At the DFT-r2SCAN level, intermetallic MgTaOs₂(311) surface (Fm-3m) shows an electron work function of 3.93 eV.

At the DFT-r2SCAN level, intermetallic La₃Ag₆In₅ (Immm) shows an ε1 at 633 nm of -2.4 and an imaginary permittivity ε″ at 633 nm of 18.

According to SevenNet-l3i5 (machine-learned potential), V3NbNi2 (P4/mmm) has a G_Hill of 37.81 GPa, a Young's modulus (Voigt–Reuss–Hill average) of 106.4 GPa, a C11 of 198.8 GPa, a C12 of 176.1 GPa, a C13 of 174.1 GPa and a C33 of 297.1 GPa.

According to DFT-r2SCAN, chalcopyrite ZnGeSb₂(116) surface has a surface formation energy of 0.57 J/m².

According to DFT-r2SCAN, YTi2Ga2 (I4/mmm) has an abs. cross section per particle volume (small sphere in water, 400–700 nm) of 18 μm²/μm³ and an abs. cross section per particle volume (small sphere in water, 700–1350 nm) of 7.9 μm²/μm³.

At the DFT-r2SCAN level, LiBrO₄·H₂O (C2/c) shows an average volume per atom of 10.9 Å³/atom.

At the DFT-r2SCAN level, NbO₂ (niobium oxide) (I4₁/a) (at 300 K) shows a lattice thermal conductivity along the a axis of 7.7 W/(m·K), a lattice thermal conductivity along [010] of 7.7 W/(m·K) and a κL,c of 11 W/(m·K).

According to DFT-r2SCAN, Er in place of Co at the interface of CoSi2(001) on Si(001), sevenfold (1.69×10¹⁴ per cm²) (remark: another sort of site lies lower; the contact is strongly strained; a lone dopant may differ; an idealized interface; this method failed its lab check) has an E(interstitial in Si interior) − E(main interface site) of 4.73 eV, an interfacial interstitial energy relative to the main interface site of -0.23 eV, a ΔE(X_Co, interface) vs. main interface site of 0.00 eV, an energy difference ΔE for Co-site substitution in the first CoSi₂ atomic layer, measured from the main interface site of 1.69 eV, an energy at the Co site in bulk CoSi₂ relative to the main interface site of 4.29 eV and an energy at the Si site in bulk CoSi₂ relative to the main interface site of 3.68 eV.

At the DFT-HSE06 level, F on O's site next to Sr on Zr's site in monoclinic ZrO2 (P21/c) (remark: the host may rearrange around F_O–Sr_Zr(+2); the host may rearrange around Sr_Zr(0)) shows a complex binding energy for F_O[+] + Sr_Zr[0] + h⁺ -> (F_O–Sr_Zr)[2+] (positive means attraction) of 0.78 eV.

At the DFT (LDA) level, intermetallic Ir₇Rh₃(110) surface (C2/m) (11.0 Å film) shows an electron work function of 5.66 eV.

According to DFT-r2SCAN, GaLaTeO₆ (P-31c) has a position of the strongest infrared absorption band of 496 cm⁻¹, an IR intensity of the most intense mode of 1768 km/mol, a total IR intensity of 6740 km/mol and a maximum polar-mode LO frequency ωLO of 739 cm⁻¹.

According to DFT-PBEsol, Ru2Ni (P-3m1) (+2.4% biaxial strain in the (0001) plane) has an average volume per atom of 13.0 Å³/atom.

According to DFT-r2SCAN, Ni2Pd4As3 (Amm2) has an incompressibility of 156 GPa.

According to DFT-r2SCAN, Ca₃C₃Se (P-6m2) has an elastic tensor component C11 of 115 GPa, an elastic tensor component C12 of 64.0 GPa, an elastic tensor component C13 of 19.6 GPa, an elastic tensor component C33 of 136 GPa and an elastic tensor component C44 of 29.0 GPa.

At the DFT-r2SCAN level, intermetallic BaAgZn₂ (Cmcm) shows a width of the hyperbolic region of 0.00 eV and an absorptive part ε2 of the interband dielectric function averaged from 800 to 2500 nm of 35.

At the r2SCAN+rVV10 level, Rb₃Cs₂Br₃F₂ (I4/mmm) shows a mean Bader effective charge QB of Cs of 0.87 e, a mean Bader effective charge QB of Rb of 0.86 e, a mean Bader effective charge QB of Br of -0.86 e and a mean Bader effective charge QB of F of -0.88 e.

At the DFT-r2SCAN level, Pd₈BiTe₂ (palladium bismuth telluride) (Cm) shows a theoretical band gap with SOC of 0.00 eV.

According to DFT-r2SCAN, Ti₃Cr₂Si₃ (titanium chromium silicide) (P6₃/mcm) has a CIE L* of 79, a CIELAB red-green coordinate a* of 1, a CIELAB yellow-blue coordinate b* of 1 and a CIE 1976 a,b chroma of 1.

According to DFT-r2SCAN, Mg2V2O7 (C2/m) has an elastic tensor component C44 of 60.7 GPa, an elastic tensor component C55 of 52.1 GPa, an elastic tensor component C66 of 45.2 GPa, an elastic tensor component C15 of 15.6 GPa, an elastic tensor component C25 of 12.9 GPa and an elastic tensor component C35 of -0.5 GPa.

According to Boltzmann equation in r2SCAN+U, crednerite (MnCuO₂) has a relative coherence contribution to the lattice thermal conductivity at 300 K (r2SCAN+U) of 0.56 % and a mean relative phonon linewidth at 300 K (r2SCAN+U) of 1.9 %.

At the DFT-r2SCAN level, Ba₂YHfO₆ (barium yttrium hafnium oxide) (Fm-3m) shows a T_Curie of 131 K, a mean-field ordering temperature of 175 K, a Curie–Weiss temperature of 175 K and a magnon bandwidth W of 817 meV.

According to DFT-r2SCAN, intermetallic Zr₄Ni₃Pd (Pmm2) has an elastic tensor component C44 of 83.1 GPa, an elastic tensor component C55 of 9.0 GPa and an elastic tensor component C66 of 69.9 GPa.

According to DFT-r2SCAN, a neutral Cu-on-Al antisite (next to 6 Al and 6 Cu) in NiCu2Al2 (R3m) (35-atom cell, from the pure elements) has an E_form of -0.23 eV.

According to DFT-r2SCAN, B2 CuPd(210) surface has an electron work function of 4.82 eV.

According to DFT-r2SCAN, the (0001) surface of Hf5Ge3 (P63/mcm) has a r²SCAN adsorption energy E_ads of molecularly adsorbed H₂O of -1.03 eV.

At the DFT-r2SCAN level, Gd₃As₂Te (P-3m1) (remark: the magnetic order is undecided) shows a largest atom-resolved magnetic moment of 7.06 μB, a volume magnetization μ0M of 0.00 T, a magnitude of the spin polarisation P at the Fermi energy of 0.00 % and an energy of the lowest non-ferromagnetic order relative to the ferromagnetic state of -12 meV per magnetic atom.

According to HSE06+BSE, anatase HfO₂ has a ground-state direct-exciton binding energy of 0.563 eV, a lowest bright exciton energy of 5.810 eV and a refractive index at 589 nm including excitonic effects of 2.072. In experiments on HfO2 (phase not stated), the refractive index is 1.95 (infrared).

According to DFT-r2SCAN, GaAl₃C₂O₂ (Fmm2) (+1.6% uniaxial strain along [010]) has a maximum distance from Ga to its first-shell neighbors of 1.906 Å and an avg. transverse strain εT of -0.466 %.

According to r2SCAN with HSE06's shift, glassy tantalum barium titanium oxide (Ba/(Ta+Ba+Ti) = 0.17, Ti/(Ta+Ba+Ti) = 0.07) (remark: a learned potential made the glass) has a theoretical Tauc band gap of 4.595 eV and a refractive index at a wavelength of 633 nm of 2.075.

According to r2SCAN+U, Sr2FeRhO6 (Fm-3m) has an imaginary dielectric function ε2 (interband only) at 3 eV of 2.7 and an imaginary dielectric function ε2 (interband only) at 5 eV of 2.2.

According to DFT-HSE06, BiN₂F₃(001) surface (P2₁/m) (terminated by N over N and 2 F, from the bulk band edges) has a surface electron affinity of 2.61 eV.

According to DFT-r2SCAN, CuPtS₂ (copper platinum sulfide) (Pmna) has an elastic tensor component C44 of 58.4 GPa, an elastic tensor component C55 of 14.6 GPa and an elastic tensor component C66 of 11.4 GPa.